Calculated properties

Crystal  Space group  Functional  Result
Th₂CCl₃  C2/m, #12  r²SCAN+rVV10  single-crystal elastic constant C46 3.8 GPa
Ba(XeF₂)₅(AsF₆)₂  Fmmm, #69  r2SCAN meta-GGA  single-crystal elastic constant C44 7.2 GPa; single-crystal elastic constant C55 8.3 GPa; single-crystal elastic constant C66 2.7 GPa
Y4Mg3Co2  P2/m  r2SCAN meta-GGA  single-crystal elastic constant C11 67.4 GPa; single-crystal elastic constant C12 36.1 GPa; single-crystal elastic constant C13 36.7 GPa; single-crystal elastic constant C22 74.2 GPa; single-crystal elastic constant C23 37.1 GPa; single-crystal elastic constant C33 63.1 GPa
C26H32N2  P-1  r²SCAN+rVV10  single-crystal elastic constant C24 1.6 GPa; single-crystal elastic constant C25 1.0 GPa; single-crystal elastic constant C26 -5.1 GPa; single-crystal elastic constant C34 1.4 GPa; single-crystal elastic constant C35 -1.3 GPa; single-crystal elastic constant C36 -2.0 GPa
La₂NiRh₂  Immm, #71  r2SCAN meta-GGA  single-crystal elastic constant C44 3.1 GPa; single-crystal elastic constant C55 6.1 GPa; single-crystal elastic constant C66 27.3 GPa
Cu₂Zn₃Al  Fddd, #70  r2SCAN meta-GGA  single-crystal elastic constant C11 159 GPa; single-crystal elastic constant C12 99.3 GPa; single-crystal elastic constant C13 80.0 GPa; single-crystal elastic constant C22 160 GPa; single-crystal elastic constant C23 93.8 GPa; single-crystal elastic constant C33 201 GPa
SrY₄S₅  C2/m, #12  r2SCAN meta-GGA  single-crystal elastic constant C11 133 GPa; single-crystal elastic constant C12 74.3 GPa; single-crystal elastic constant C13 50.4 GPa; single-crystal elastic constant C22 150 GPa; single-crystal elastic constant C23 36.2 GPa; single-crystal elastic constant C33 162 GPa
Sr₂Ag(PO₄)₂  C2/m, #12  r2SCAN meta-GGA  single-crystal elastic constant C44 11.5 GPa; single-crystal elastic constant C55 31.6 GPa; single-crystal elastic constant C66 26.7 GPa; single-crystal elastic constant C15 -3.2 GPa; single-crystal elastic constant C25 7.6 GPa; single-crystal elastic constant C35 -12.5 GPa
Mg₃Ga₅  Cmcm, #63  r2SCAN meta-GGA  single-crystal elastic constant C44 31.6 GPa; single-crystal elastic constant C55 22.7 GPa; single-crystal elastic constant C66 16.7 GPa
CoRh2Se4  C2/m  r2SCAN meta-GGA  single-crystal elastic constant C46 4.4 GPa
NbV4W3  Pmmm  r2SCAN meta-GGA  single-crystal elastic constant C11 336 GPa; single-crystal elastic constant C12 189 GPa; single-crystal elastic constant C13 180 GPa; single-crystal elastic constant C22 282 GPa; single-crystal elastic constant C23 231 GPa; single-crystal elastic constant C33 292 GPa
ZnInAlS₄  I4̄, #82  r2SCAN meta-GGA  single-crystal elastic constant C16 -0.8 GPa
CaBi₆V₄O₂₀  P1̄, #2  r2SCAN meta-GGA  single-crystal elastic constant C44 47.4 GPa; single-crystal elastic constant C55 37.1 GPa; single-crystal elastic constant C66 23.5 GPa; single-crystal elastic constant C14 -0.7 GPa; single-crystal elastic constant C15 -23.2 GPa; single-crystal elastic constant C16 -1.5 GPa
InHfTaO₆  P3̄1c, #163  r2SCAN meta-GGA  single-crystal elastic constant C11 354 GPa; single-crystal elastic constant C12 162 GPa; single-crystal elastic constant C13 115 GPa; single-crystal elastic constant C33 202 GPa; single-crystal elastic constant C44 78.5 GPa; single-crystal elastic constant C15 -3.5 GPa
ScPSe₄  C2/m, #12  r²SCAN+rVV10  single-crystal elastic constant C44 3.9 GPa; single-crystal elastic constant C55 15.0 GPa; single-crystal elastic constant C66 27.0 GPa; single-crystal elastic constant C15 2.5 GPa; single-crystal elastic constant C25 5.1 GPa; single-crystal elastic constant C35 -2.1 GPa
Pd₅Ag₂Sn  I4/mmm, #139  r2SCAN meta-GGA  single-crystal elastic constant C11 203 GPa; single-crystal elastic constant C12 105 GPa; single-crystal elastic constant C13 139 GPa; single-crystal elastic constant C33 182 GPa; single-crystal elastic constant C44 81.2 GPa; single-crystal elastic constant C66 47.0 GPa